Simulation summary

Sc<sub>6</sub>Mg<sub>2</sub>C (No. 225) was studied in DFT-r2SCAN, where its energy above hull equals 0.0 meV/atom, its cohesive energy equals 4.14 eV/atom, its states at Fermi level equals 0.88 per eV per atom, its unenhanced Sommerfeld coefficient equals 18.72 mJ/(mol K²) and its density equals 2.78 g/cm³.

Within DFT-r2SCAN, Ti4FeIr5 (P4/mmm) is found to have an energy above hull of 86 meV/atom, a cohesive energy of 6.66 eV/atom, a states at Fermi level of 0.78 per eV per atom, an unenhanced Sommerfeld coefficient of 18.3 mJ/(mol K²), a density of 13.7 g/cm³ and a formation energy with spin-orbit coupling of -0.750 eV/atom.

HfGa2Al (P4/mmm) was studied in DFT-r2SCAN, where its energy above hull equals 67 meV/atom, its cohesive energy equals 4.29 eV/atom, its states at Fermi level equals 0.38 per eV per atom, its unenhanced Sommerfeld coefficient equals 3.56 mJ/(mol K²), its density equals 8.57 g/cm³ and its formation energy with spin-orbit coupling equals -0.377 eV/atom.

Within r²SCAN+rVV10, Y<sub>2</sub>ScTe<sub>4</sub> (No. 12) is found to have an energy above hull of 23 meV/atom, a cohesive energy of 4.86 eV/atom, a states at Fermi level of 0.24 per eV per atom, an unenhanced Sommerfeld coefficient of 3.92 mJ/(mol K²), a density of 5.50 g/cm³ and a formation energy with spin-orbit coupling of -1.575 eV/atom.

Y2Fe17C2 (C2/m) was studied in DFT-r2SCAN, where its energy above hull equals 50 meV/atom, its cohesive energy equals 4.93 eV/atom, its states at Fermi level equals 0.47 per eV per atom, its unenhanced Sommerfeld coefficient equals 23.3 mJ/(mol K²) and its density equals 7.08 g/cm³.

ordered Li<sub>3</sub>Mg<sub>1.5</sub>Zn<sub>0.5</sub> (No. 11) was studied in DFT-r2SCAN, where its energy above hull equals 21 meV/atom, its cohesive energy equals 1.66 eV/atom, its states at Fermi level equals 0.39 per eV per atom, its unenhanced Sommerfeld coefficient equals 4.60 mJ/(mol K²) and its density equals 1.59 g/cm³.

CaYSc (No. 12) was studied in DFT-r2SCAN, where its energy above hull equals 98 meV/atom, its cohesive energy equals 3.31 eV/atom, its states at Fermi level equals 0.93 per eV per atom, its unenhanced Sommerfeld coefficient equals 6.60 mJ/(mol K²) and its density equals 2.92 g/cm³.

Within DFT-r2SCAN, LiSr<sub>3</sub>In<sub>2</sub> (No. 164) is found to have an energy above hull of 15 meV/atom, a cohesive energy of 2.36 eV/atom, a states at Fermi level of 0.55 per eV per atom, an unenhanced Sommerfeld coefficient of 7.80 mJ/(mol K²) and a density of 4.04 g/cm³.